Simulation summary

TeICl (space group P1) by optPBE-vdW → minimum optical phonon frequency ω_min at the Γ point (imaginary modes negative) 22.53 1/cm
YScSi₂ (space group Amm2), lattice fixed to that of YScGe₂ by DFT (PBEsol) → minimum optical phonon frequency ω_min at the Γ point (imaginary modes negative) 164.7 1/cm
alpha-Y2Si2O7 (space group P-1), electrons by r2SCAN with spin–orbit coupling → 600 K Seebeck coefficient when doped to 1e+18 carriers per cubic centimeter -533 uV/K, 600 K Seebeck coefficient when doped to 1e+19 carriers per cubic centimeter -337 uV/K, 600 K Seebeck coefficient when doped to 1e+20 carriers per cubic centimeter -156 uV/K
Hf2Ni7 (space group C2/m) by DFT (r2SCAN) → Hf 5d orbital occupancy per atom 3.2, E_F-referenced center of mass of the occupied Hf 5d partial DOS -2.88 eV, Ni 3d orbital occupancy per atom 8.8, E_F-referenced center of mass of the occupied Ni 3d partial DOS -2.03 eV
Sc₃HfAl₈ (space group R3m), Mg atom occupying a Sc lattice site (next to 12 Al, 1 Hf and 3 Sc), 1 out of 12 by hybrid DFT (HSE06) → density of states within about 0.4 eV of the Fermi energy 0.384 states/eV per atom
Ca₂PdNbO₆ (space group P2₁/m), temp. 600 K by DFT (r2SCAN) → wavenumber below which modes carry 50% of the heat in a polycrystal with 100 nm grains 85 1/cm, wavenumber below which modes carry 90% of the heat in a polycrystal with 100 nm grains 326 1/cm
Sr₃PdIrO₆ (space group C2/c), (111) slab, Sr-terminated, with Sr and 2 O beneath, from the bulk band edges by DFT (r2SCAN) → surface electron affinity (EA) 1.98 eV
B₄P₂AsSb (space group P4̄m2) by DFT (r2SCAN) → atomic volume 13.6 Å3/atom
Sr₃NiZn₂ (space group Pnma) by DFT (r2SCAN) → energy above the hull (EAH) 26 meV per atom, atomisation energy per atom 2.30 eV atom⁻¹, crystallographic density D_x 4.19 g cm⁻³
As₂SO₆ (space group P2₁2₁2) by hybrid DFT (HSE06) → computed lowest direct bandgap 6.02 eV, computed band gap including spin-orbit coupling 5.74 eV
HfTa3N6 (space group P21/m) by DFT (r2SCAN) → crystallographic density D_x 12.29 g cm⁻³, atomisation energy per atom 7.27 eV atom⁻¹, DOS(E_F) 0.20 per eV per atom
C8H26Al2N4 (space group P-1), at 3 GPa by DFT (LDA) → directional harmonic mean hole mass ⟨1/m_h*⟩⁻¹ 3.008 m0
ZnCuMo₂O₈ (space group P1̄), P = 16 GPa by DFT (PBEsol) → computed band gap 0.00 eV
CuHgSe₂ (space group P2₁/c) by DFT (r2SCAN) → magnetic moment 0.00 μ_B/atom
Rb₂AgSbO₄ (space group P4/mmm) by DFT (r2SCAN) → magnetic moment 0.00 μ_B/atom
CuGa₂AsTe₂ (space group I4̄m2), Cu antisite on the Ga site, at the chemical potential limit most favorable to the defect by r2SCAN+rVV10 with HSE06 band edges (remark: further charges may be stable) → formation energy (E_F = E_g/2) 0.14 eV
K₆Mo₂O₉ (space group Fm3̄m) by DFT (r2SCAN) → atomic volume 20.6 Å3/atom
Ba₅Au₂O₈ (space group I4/mmm), p-type conduction by r2SCAN with spin–orbit coupling → 300 K Seebeck coefficient when doped to 1e+18 carriers per cubic centimeter 624 uV/K, 300 K Seebeck coefficient when doped to 1e+19 carriers per cubic centimeter 426 uV/K, 300 K Seebeck coefficient when doped to 1e+20 carriers per cubic centimeter 236 uV/K, 300 K Seebeck coefficient when doped to 1e+21 carriers per cubic centimeter 89 uV/K
hexagonal Dy₂O₃, conduction electrons by r2SCAN with spin–orbit coupling → maximum PF/τ at 300 K 7.1 ×10¹⁰ W/(m K² s), maximum PF/τ at 600 K 25 ×10¹⁰ W/(m K² s), maximum PF/τ at 900 K 51 ×10¹⁰ W/(m K² s)
γ-MoNi₃, temp. 600 K by DFT (r2SCAN) → median MFP of heat-carrying phonons 6.6 nm, κ-weighted median phonon speed 2.6 km s⁻¹, median relaxation time of heat-carrying phonons 3.2 ps
Y₂ScRh₃ (space group P4/mmm) by DFT (r2SCAN) → unscreened Drude ħω_p 4.80 eV, smallest eigenvalue of the unscreened plasma frequency tensor 4.71 eV, energy of the lowest plasmon mode 10.96 eV, Q_LSP (−ε′/ε″) at 633 nm 0.48, solar absorptance of an opaque sample 40 %, VLT (10 nm film) 45 %
Nb₃Si₂ (100) [P4/mbm]/CaWO₄ (101) [I4₁/a] interface by r2SCAN+rVV10 → minimum atom–atom distance between film and substrate 2.09 angstrom, interface dipole (ID) 1.38 eV
Ga₃Bi₂SbSe₆Te₃ (space group P31m) by HSE06+D3(BJ) (remark: doubtful: it includes the strain energy of another functional's geometry) → formation energy -0.35 eV atom⁻¹
BaZn(SeO4)2 (space group R-3), holes by r2SCAN with spin–orbit coupling (remark: The holes are so heavy that they may hop rather than move in bands, which the calculation assumes) → 600 K Seebeck coefficient when doped to 1e+18 carriers per cubic centimeter 856 uV/K, 600 K Seebeck coefficient when doped to 1e+19 carriers per cubic centimeter 658 uV/K, 600 K Seebeck coefficient when doped to 1e+20 carriers per cubic centimeter 460 uV/K, 600 K Seebeck coefficient when doped to 1e+21 carriers per cubic centimeter 261 uV/K